First-principles data

Task: estimate the DFT (PBEsol) result for Pd3PtAs8 (R-3).
Answer: mean density of states in a window of roughly ±0.4 eV centred on E_F 0.190 states/eV per atom, Hill-averaged shear modulus G_H 67.28 GPa, Hill-averaged Young's modulus 173.2 GPa, maximum zone-centre phonon frequency ω_max of the modelled cell 267.9 cm-1, PtAs₂–PdAs₂ mixing energy (Pa3̄ endmembers as reference) 0.800 meV per atom and ν (Hill average) 0.287

Task: estimate the r2SCAN meta-GGA result for ScHf₄TaGe₄ (P4/m).
Answer: N(E_F) including spin-orbit coupling 0.64 per eV per atom

Task: estimate the r2SCAN meta-GGA result for BaPdO₃ (P6₃cm).
Answer: band center of the strongest IR absorption 459 cm-1, maximum IR mode intensity 1583 km/mol, total integrated IR intensity 2825 km/mol and largest ω_LO among the polar modes 617 cm-1

Q: What does r2SCAN meta-GGA give for Mg₂NH (I4₁/amd)?
A: The conduction-band density-of-states effective mass is 0.87 m₀, the effective DOS N_c (T = 300 K) is 2.1e+19 cm⁻³, the ΔE to next CB is 1.94 eV, the m_h is 2.2 m₀, the m*_DOS,h is 8.3 m₀ and the N_V (300 K) is 6e+20 cm⁻³.

Task: estimate the HSE06 hybrid DFT result for Rb₃U₂TiSe₆ (C2/m).
Answer: calculated direct band gap 0.52 eV

Task: estimate the r2SCAN meta-GGA result for Li₂NpF₈ (I4/mmm).
Answer: conduction-band density-of-states effective mass 21 m₀, effective DOS N_c (T = 300 K) 2.5e+21 cm⁻³, energy difference from the first conduction band to the next with the same spin 0.00 eV, separation between E_c↑ and E_c↓ 0.74 eV, m_h 14 m₀ and m*_DOS,h 10 m₀

Task: estimate the r2SCAN meta-GGA result for Y2HfO5 (Pnma).
Answer: convex hull distance ΔE_hull 72 meV per atom, atomisation energy per atom 7.40 eV/atom, D_calc 6.39 g/cm^3 and SOC-corrected formation energy -3.802 eV/atom

Q: What does r2SCAN with HSE06 band edges give for In replacing Sn in Ag₂SnGeS₄ (Pmn2₁)?
A: The luminescence band width at 300 K for capture of an electron by the defect with charge 0 is 0.34 eV.

Task: estimate the r2SCAN meta-GGA result for Mg₂ZnCdPt₂O₈ (Imm2).
Answer: formation energy -1.58 eV/atom

Q: What does r2SCAN+U give for Na₄VO₄ (P1̄)?
A: The vanadium 3d occupation number per atom is 3.1, the centroid of the occupied V 3d PDOS (E_VBM = 0) is -4.40 eV, the oxygen 2p occupation number per atom is 5.1 and the centroid of the occupied O 2p PDOS (E_VBM = 0) is -4.34 eV.

Q: What does r2SCAN meta-GGA give for the Ca₃Ag₂Zn (001) surface (P4/mmm) (terminated by Ag over Ca and Zn and, on the other side, terminated by Ca over Ag, Ca and Zn)?
A: The surface energy averaged over both terminations is 0.84 J/m^2 and the average isotropic surface stress (positive = tensile) is 0.0 N/m.

Task: estimate the r2SCAN with HSE06 band edges result for OsZr deposited on a-Al₂O₃ (remark: a learned potential made the glass; doubtful).
Answer: p-type Schottky barrier height 4.781 eV

Task: estimate the r2SCAN meta-GGA result for monoclinic Li2ZrO3 (C2/c).
Answer: bulk elastic modulus 110 GPa

Q: What does r2SCAN+D3(BJ) give for cubic copper(II) hexafluorozirconate?
A: The atomic volume is 16.1 Å^3/atom.

Q: What does r2SCAN meta-GGA give for Li3NbS3Te (R3m) (+2% biaxial strain in the (0001) plane)?
A: The total (electronic + ionic) dielectric constant is 4.4.

Q: What does HSE06 hybrid DFT give for EuNi₂V₂O₈ (R3̄)?
A: The calculated direct band gap is 1.75 eV.

Q: What does EAM (force field) give for dhcp aluminum (+2.25% biaxial strain parallel to (0001), zero out-of-plane strain)?
A: The minimum optical phonon frequency ω_min at the Γ point (imaginary modes negative) is 72.55 cm-1.

Q: What does r2SCAN meta-GGA give for the gamma-molybdenum monocarbide (0001) surface (terminated by half a plane of C over Mo)?
A: The out-of-plane displacement of outer carbon atoms (positive away from the slab centre) is -0.31 Å.

Task: estimate the r2SCAN+rVV10 result for KHIBr (Pm).
Answer: bromine 4p occupation number per atom 5.4 and centroid of the occupied Br 4p PDOS (E_VBM = 0) -2.17 eV

Q: What does r2SCAN+U give for CaLa₂Fe₃O₉ (Pnma)?
A: The net magnetic moment μ is 0.00 μB/atom.

Task: estimate the DFT-LDA result for Mg₂TaN₃ (C2/c).
Answer: formation energy -1.61 eV/atom

Q: What does r2SCAN with HSE06 band edges give for Ni replacing Ti in PZT 50/50 (Pb₂ZrTiO₆) (R3m) (at the allowed chemical potentials that minimize its formation energy)?
A: The formation energy (charge +1, Fermi level at VBM) is 1.75 eV, the formation energy (charge 0, Fermi level at VBM) is 1.62 eV, the formation energy (charge -1, Fermi level at VBM) is 2.67 eV, the formation energy (charge -2, Fermi level at VBM) is 3.77 eV and the formation energy (charge -3, Fermi level at VBM) is 7.92 eV.

Task: estimate the optPBE-vdW result for Ga replacing Al in LaNiAl (P2₁/c) (substitution level 1/8).
Answer: substitutional energy -0.13 eV

Q: What does DFT (PBEsol) give for K replacing Sr in SrCa₂ZnN (Pmmm) (substitution level 1/6)?
A: The mean density of states in a window of roughly ±0.4 eV centred on E_F is 0.689 states/eV per atom.